Simulation summary

molybdic oxide (MoO$_{3}$) (space group Pc, no. 7) by r²SCAN+rVV10 and r²SCAN → Fröhlich coupling constant α for holes 3.91, hole polaron stabilization energy 297 meV, averaged LO-phonon energy E$_{LO}$ 72 meV
GaSiAsSe (space group P3m1, no. 156) by r²SCAN+rVV10 and r²SCAN → Fröhlich coupling constant α for holes 0.243, hole polaron stabilization energy 7.8 meV, effective mass of the hole polaron 0.33 m₀, averaged LO-phonon energy E$_{LO}$ 32 meV
Sr$_{3}$PdGa$_{10}$O$_{20}$ (space group C2/m, no. 12) by DFT-r2SCAN → Fröhlich coupling constant α for holes 10.2, averaged LO-phonon energy E$_{LO}$ 43 meV
ordered Ba$_{0.25}$Sr$_{0.25}$Ca$_{0.5}$Te (space group P2/m, no. 10) by r²SCAN+rVV10 and r²SCAN → Fröhlich coupling constant α for holes 1.44, hole polaron stabilization energy 33 meV, effective mass of the hole polaron 0.59 m₀, averaged LO-phonon energy E$_{LO}$ 23 meV
Bi2Sn2Te5 (space group P-3m1) by r²SCAN+rVV10 and r²SCAN → Fröhlich coupling constant α for holes 0.314, hole polaron stabilization energy 4.5 meV, effective mass of the hole polaron 0.17 m₀, averaged LO-phonon energy E$_{LO}$ 14 meV
Ba$_{5}$P$_{4}$ (space group Pnma, no. 62) by r²SCAN+rVV10 and r²SCAN → Fröhlich coupling constant α for holes 1.78, hole polaron stabilization energy 45 meV, averaged LO-phonon energy E$_{LO}$ 24 meV
BiNb3(PO4)6 (space group R3) by DFT-r2SCAN → Fröhlich coupling constant α for holes 11.4, averaged LO-phonon energy E$_{LO}$ 85 meV
Ge2Ta2O8(SO4) (space group Cc) by DFT-r2SCAN → Fröhlich coupling constant α for holes 9.03, averaged LO-phonon energy E$_{LO}$ 69 meV